Calculated properties

MgMnGe2O6 (C2/c) was studied in r2SCAN+U, where its bulk modulus B0 equals 122 GPa.